Computed values

At the ensemble Monte Carlo (on r2SCAN's valleys corrected by HSE06) level, BaCd₂O₃ (barium cadmium oxide) [No. 44] shows a maximum drift velocity of electrons of 1.95 10⁷ cm/s, a field at which electrons reach 90% of their maximum velocity of 220 kV/cm, an electron mobility along the field by Monte Carlo of 140 cm²/(V s), a mean energy of electrons at 300 kV/cm of 0.598 eV, a mean velocity of electrons over their first 50 nm at 300 kV/cm of 2.08 10⁷ cm/s and a drift velocity of electrons at 300 kV/cm of 1.94 10⁷ cm/s.
At the ensemble Monte Carlo (on r2SCAN's valleys corrected by HSE06) level, Mg₂CdO₃ (magnesium cadmium oxide) [No. 164] shows a maximum drift velocity of electrons of 2.205 10⁷ cm/s, a field at which electrons reach 90% of their maximum velocity of 380 kV/cm, an electron mobility along the field by Monte Carlo of 290 cm²/(V s), a mean energy of electrons at 100 kV/cm of 0.057 eV, a mean velocity of electrons over their first 50 nm at 100 kV/cm of 1.18 10⁷ cm/s and a drift velocity of electrons at 100 kV/cm of 1.24 10⁷ cm/s.
At the ensemble Monte Carlo (on r2SCAN's valleys corrected by HSE06) level, Ag₂SiS₃ [No. 44] (bands: hse06, direction: fastest, kelvin: 300, field: 100, length: 50) shows a maximum drift velocity of electrons of 1.25 10⁷ cm/s, a field at which electrons reach 90% of their maximum velocity of 40 kV/cm, a drift velocity of electrons at 100 kV/cm of 1.22 10⁷ cm/s, a mean energy of electrons at 100 kV/cm of 0.173 eV, a mean velocity of electrons over their first 50 nm at 100 kV/cm of 1.44 10⁷ cm/s and an electron mobility along the field by Monte Carlo of 470 cm²/(V s).
According to ensemble Monte Carlo (on r2SCAN's valleys corrected by HSE06, with an input set by hand), CuAu-ordered Ga₂SbAs [No. 115] (bands: hse06, direction: fastest, kelvin: 300, field: 100, length: 50, height: 0.22) (remark: with an input chosen by hand) has a maximum drift velocity of electrons of 1.87 10⁷ cm/s, a field at which electrons reach 90% of their maximum velocity of 1.2 kV/cm, a fall of the electrons' velocity between the field of its maximum and twice that field of 19 %, a mean velocity of electrons over their first 50 nm at 100 kV/cm of 5.57 10⁷ cm/s and an electron mobility along the field by Monte Carlo of 21000 cm²/(V s).